DFT results

At the r2SCAN level, cubic Am2Ru2O7 [Fd-3m, No. 227] shows a magnetization M of 0.91 μB/atom.
According to r2SCAN, monoclinic LiMg2ScSe4 [P2/m, No. 10] has a conduction-band effective mass along b of 0.42 m₀, an electron effective mass along [101] of 0.55 m₀ and an electron effective mass along [10−1] of 10 m₀.